compound; symmetry; theory; result
Cs5AsP4Se12; P42/m, tetragonal; r²SCAN+rVV10; "average QTAIM charge of Cs 0.81 e; average QTAIM charge of As 0.67 e; average QTAIM charge of P 0.45 e; average QTAIM charge of Se -0.54 e"
BaAgScSeS2; Cmcm; r²SCAN; ΔE(VB1–VB2) 0.01 eV